{"formula": "I4/mmm Pt2Si(101) on I-42d SiO2(001)", "xc": "r2SCAN+rVV10", "shortest distance across [Å]": 1.67, "interface dipole [eV]": -2.16}